Simulation summary

La3Cu4Sn2Ge2 (Immm) / r2SCAN meta-GGA / CIE 1976 lightness: 75 / CIELAB a* (+ red, − green): 2 / yellowness (b*): -2 / CIELAB chroma: 2
Ca3Mg4Si4 (Immm, No. 71) / r2SCAN meta-GGA / CIE 1976 lightness: 78 / CIELAB a* (+ red, − green): -2 / yellowness (b*): -5 / CIELAB chroma: 6